First-principles data

| compound | space group | theory | remark | highest optical phonon frequency at Γ [cm-1] |
|---|---|---|---|---|
| Hf2S6Ti | P-31m, no. 162 | r²SCAN+rVV10 | without LO-TO splitting | 343 |